When C7H7CuINO2 (space group P2_1/c) is calculated with r2SCAN+rVV10, the minimum Cu–I interatomic distance is 2.62 angstrom.
When Mg2In8Al (space group P4/mmm) is calculated with r2SCAN, the R(450 nm) is 88 %, the R(550 nm) is 87 %, the R(633 nm) is 87 % and the R(650 nm) is 87 %.